formula; symmetry; functional; interband ε_2 at 0.5 eV; interband ε_2 at 0.75 eV; interband ε_2 at 1 eV; interband ε_2 at 1.25 eV; interband ε_2 at 1.5 eV; interband ε_2 at 2 eV
Y2AuGa intermetallic; P4/mmm; r²SCAN; 25; 27; 22; 28; 32; 20